DFT results

C12H14N4NiO6 in P-1, no. 2 by r²SCAN+rVV10 => per-atom electron population of the occupied Ni(3d) states 8.2, mean energy of the filled nickel 3d states measured from the valence band edge -1.46 eV, per-atom electron population of the occupied C(2p) states 2.5, mean energy of the filled carbon 2p states measured from the valence band edge -5.81 eV, per-atom electron population of the occupied O(2p) states 4.8, mean energy of the filled oxygen 2p states measured from the valence band edge -4.18 eV
monoclinic AlNbO4, neutral aluminum vacancy (VAl), Al-rich by DFT-r2SCAN => formation energy of the unrelaxed defect 14.52 eV, ΔM_tot 1 μ_B
BiCa2O6Y in R3, no. 146, T/K = 300 by DFT-r2SCAN => lattice thermal conductivity along the a axis within a single 100 nm grain 4.5 W/m-K, phonon thermal conductivity in the b direction inside one 100 nm grain 4.5 W/m-K, single-grain lattice thermal conductivity κl (c axis, 100 nm grain) 4.1 W/m-K
melilite-type Ge2OS6Sr2Zn, p-type transport by r²SCAN with spin–orbit coupling => S (300 K, doping 1e+18 cm⁻³) 695 μV/K, S (300 K, doping 1e+19 cm⁻³) 497 μV/K, S (300 K, doping 1e+20 cm⁻³) 300 μV/K, S (300 K, doping 1e+21 cm⁻³) 119 μV/K
NdO14Pr3Zr4 in R-3m, no. 166 by DFT-r2SCAN => first-neighbor distance r(Zr–O) 2.10 angstrom, first-neighbor distance r(Nd–O) 2.31 angstrom, first-neighbor distance r(Pr–O) 2.33 angstrom
Se3V in P21/m, no. 11, T/K = 600 by r²SCAN+rVV10 => cubic anharmonic force as a percentage of the harmonic force at classical thermal displacements 27, 100 × τ_4ph⁻¹/τ_total⁻¹ for heat-carrying modes 14, off-diagonal contribution to lattice thermal conductivity in percent 10
CuF4Li in P21/c, no. 14 by DFT-r2SCAN => first-neighbor distance r(Cu–F) 1.77 angstrom, first-neighbor distance r(Li–F) 1.95 angstrom
Li2MgSe4Sn in I-4, no. 82 by DFT-HSE06 => calculated bandgap 2.8 eV; vs experiment: Li2MgSe4Sn (orthorhombic): band gap = 2.62 eV
HfOSi in Cmcm, no. 63 by DFT-r2SCAN => formation energy per atom -1.8 eV/atom
Cl2Mg in P42/mnm, no. 136 by B3PW91 => calculated smallest valence-to-conduction band gap at the same k-point 6.440 eV; vs experiment: Cl2Mg (R-3m): band gap = 9.2 eV
MoTa2V3 in R-3m, no. 166 by DFT-r2SCAN => real part of the dielectric function at 633 nm 5.9, imaginary permittivity ε″ at 633 nm 39
CaOCl in C2/m, sheet, 3 layers by HISS => surface ionization potential (IP) 9.2 eV